[DD-r2SCANH] BaCdF4 (Cmc21): calculated band gap = 8.87 eV
[PBEsol+SOC] TaNb2MoP4 (Pmm2): calculated band gap = 0.00 eV
[r²SCAN] Mo2Cr3Fe (R-3m), uniaxial strain ∥ [11-20]: +3%: calculated band gap = 0.00 eV
[HSE] FeP4O12 (P-1): calculated band gap = 2.05 eV
[HSE] DyBiBr6 (C2) (remark: 4f levels left out): calculated band gap = 4.39 eV
[r2SCANh] AgAl2S3Br (Cm): calculated band gap = 3.33 eV
[HSE] GeTcO4 (P21/c): calculated band gap = 2.52 eV
[HSE] Ag3RuF8 (C222): calculated band gap = 0.17 eV
[r2SCAN+rVV10] cristobalite-type BPO4 (I-4): calculated band gap = 8.24 eV
[HSE] TlSe-type InGaSe2, uniaxial strain ∥ [110]: +1.6%: calculated band gap = 0.28 eV
[HISS] CaNbO3 (I4/mcm): calculated band gap = 0.00 eV
[HSE] Cs3LiCd2F9 (P-3m1): calculated band gap = 0.00 eV
[HSE06+D3] AlSe (P63/mmc): calculated band gap = 1.62 eV
[HSE] LaInN2 (R-3m): calculated band gap = 1.95 eV
[B3LYP] Au32SeS15 (P-43m): calculated band gap = 3.18 eV
[GW (G0W0 from HSE06)] BaCa3BiTe2Br (Immm): calculated band gap = 1.61 eV
[evGW0] Be2PN3 (Cmc21): calculated band gap = 7.38 eV
[HSE] Na2CoAlO4 (P2/m): calculated band gap = 4.26 eV
[HISS+SOC] MgSc2Zn (Cmmm): calculated band gap = 0.00 eV
[HSE] MgBeSi2P4 (I-4): calculated band gap = 1.97 eV
[GGA-PBEsol] (10-10)-oriented LiLaAg2P2 surface (P-3m1), 7.4 Å thick: calculated band gap = 0.00 eV
[HSE12s] Ti8Fe6IrPt (I4/mmm): calculated band gap = 0.00 eV
[r2SCAN+U] CuVO3 (R3c): calculated band gap = 0.97 eV
[HSE] InTa2F11 (Ibam): calculated band gap = 4.03 eV